First-principles data

Task: estimate the r²SCAN+U result for the CoPtF6(0001) surface in R-3, rhombohedral (terminated by half a plane of Co, with 3 F beneath).
Answer: surface energy 0.79 J/m2